{"compound": "La4Cu5Sb8", "space_group": "P4mm", "method": "DFT (r2SCAN)", "real part of the dielectric function at 633 nm": 6.6, "imaginary dielectric function ε2(633 nm)": 19}
{"compound": "tetragonal Sr3Fe2RhO9", "space_group": "No. 123", "method": "r²SCAN+U", "real part of the dielectric function at 633 nm": 0.93, "imaginary dielectric function ε2(633 nm)": 8.4}
{"compound": "Ca2LaRhPt2Pb3", "space_group": "Amm2", "method": "DFT (r2SCAN)", "real part of the dielectric function at 633 nm": 1.2, "imaginary dielectric function ε2(633 nm)": 20}
{"compound": "Ca2La2In2N", "space_group": "I41/amd", "method": "DFT (r2SCAN)", "real part of the dielectric function at 633 nm": 3.0, "imaginary dielectric function ε2(633 nm)": 20}